| Crystal | Space group | Case | Method | Remark | Work function φ [eV] |
|---|---|---|---|---|---|
| tetragonal LaMnCuGe2 (lanthanum manganese copper germanide) | #119 | (001) surface plane, Ge-terminated, with MnCu beneath | r2SCAN | - | 4.81 |
| NaCr4N4 | I4/m | (130) surface | r2SCAN | - | 3.40 |
| orthorhombic Sr2PdAuIn4 intermetallic | #38 | (100) surface plane, terminated by half a layer of In, with SrAu beneath | r2SCAN | - | 3.68 |
| cubic Y3Ni6Ga2 intermetallic | #229 | (211) surface plane, Y-terminated, with Ni (out of 3 Ni), Ni6Ga (out of Ni6Ga2) and 2 Y beneath | r2SCAN | - | 3.30 |
| hexagonal Ni2In | - | (11-20) surface plane, Ni2In-terminated, with Ni2In beneath | r2SCAN | - | 4.58 |
| Pr9Ga4 | I4/m | (100) surface, ending in half a plane of Pr over Pr and PrGa | r2SCAN | - | 3.10 |
| rhombohedral Ca2Zn15Ga2 intermetallic | #166 | (10-11) surface plane | r2SCAN | - | 3.83 |
| cubic Ba2EuReO6 (barium europium rhenium oxide) | #225 | (111) surface plane, Ba-terminated, with 3 O beneath | r2SCAN | - | 2.43 |
| cubic NbW3 intermetallic | #225 | (211) surface plane | r2SCAN | - | 4.10 |
| triclinic Fe3In3Si2 (iron indium silicide) | #2 | (1-10) surface plane | r2SCAN | - | 4.20 |
| tetragonal W2IrPt intermetallic | #123 | (110) surface plane, t_film = 9.6 Å | HSE12s | - | 4.78 |
| orthorhombic Sc3Cu4Si4 (scandium copper silicide) | #71 | (121) surface plane | r2SCAN | - | 4.32 |
| tetragonal Mo3Cr intermetallic | #129 | (104) surface plane | r2SCAN | - | 4.58 |
| monoclinic NiNbO4 (nickel niobium oxide) | #12 | (100) surface plane, t_film = 11.4 Å | optPBE-vdW | doubtful | 6.29 |
| hexagonal Zr5IrSb3 (zirconium iridium antimonide) | #193 | (10-10) surface plane | r2SCAN | - | 4.19 |
| tetragonal LaTe2 (lanthanum telluride) | #129 | (100) surface plane, LaTe2-terminated, with LaTe2 beneath | r2SCAN+rVV10 | - | 4.73 |
| HfTiB4 | I-4m2 | (100) surface, 6.4 Å film | SCAN+rVV10 | - | 4.68 |
| tetragonal Zr4Ge3Si5 | #119 | (116) surface plane | r2SCAN | - | 4.30 |
| cubic Mg3Mo2Al18 intermetallic | #227 | (111) surface plane, Mg-terminated, with 3 Al beneath | r2SCAN | - | 4.11 |
| monoclinic Sc5SbTe5 | #12 | (001) surface plane, Te-terminated, with ScTe beneath | r2SCAN+rVV10 | - | 4.95 |
| tetragonal SrY2O2 (strontium yttrium oxide) | #139 | (105) surface plane | r2SCAN+rVV10 | - | 2.97 |
| orthorhombic Au5Ag6Ga intermetallic | #71 | (001) surface plane, t_film = 17.9 Å | HSE06 | - | 4.45 |
| ZrRh | Pnma | (210) surface, ending in Rh over Zr | r2SCAN | - | 4.02 |
| cubic Nb6RhAl intermetallic | #200 | (211) surface plane | r2SCAN | - | 4.00 |